Computed values

According to r²SCAN+rVV10, CsAgF2 (I4/mcm, #140) has a conventional cell volume of 334.6 Å³ and a number of formula units Z of 4.
At the DFT-PBE level, Ga4PAsSb2 (P3m1, #156) shows a conventional cell volume of 209.5 Å³, a number of formula units Z of 1 and a volume per atom of 26.19 Å³.
According to DFT-r2SCAN, InBP2 (P-3m1, #164) has a conventional cell volume of 138.0 Å³ and a number of formula units Z of 2.
At the DFT-r2SCAN level, Sr6YCu3 (P-3m1, #164) shows a conventional cell volume (Z = 2) of 796.6 Å³ and a volume per atom of 39.83 Å³.